Computed values

- MgHgSiGeP<sub>4</sub> [I-4, #82]: AM05 formation energy -0.25 eV per atom
- ZrPt<sub>3</sub>B [Pm-3m, #221]: DFT-PBEsol formation energy -0.45 eV per atom
- YZrRh [P-62m]: DFT (r2SCAN) formation energy -0.61 eV per atom
- NiFe [Pm-3m, #221]: DFT-PBEsol formation energy 0.10 eV per atom
- Pb<sub>3</sub>Ge<sub>2</sub>Sn [I-4m2, #119]: DFT (r2SCAN) formation energy 0.18 eV per atom
- Sc5RuIr4 [P4/mmm]: DFT (r2SCAN) formation energy -1.03 eV per atom
- CdAlF<sub>5</sub> [Immm, #71]: PET-MAD-S 1.6 (machine-learned potential) formation energy -3.27 eV per atom
- TiIrGe [P-6m2]: DFT-PBEsol formation energy -0.75 eV per atom
- RuNiAl [Cmcm, #63]: DFT-PBEsol formation energy -0.25 eV per atom
- C<sub>5</sub>H<sub>5</sub>N<sub>5</sub>O<sub>5</sub> [C2/c, #15]: r²SCAN+rVV10 formation energy -0.19 eV per atom
- ScTiRh<sub>4</sub>Ge<sub>4</sub> [Cmmm, #65]: PET-OMAD-S (machine-learned potential) formation energy -0.65 eV per atom
- Ba<sub>2</sub>Zn<sub>4</sub>InAl<sub>3</sub> [P-4m2, #115]: DFT (r2SCAN) formation energy -0.28 eV per atom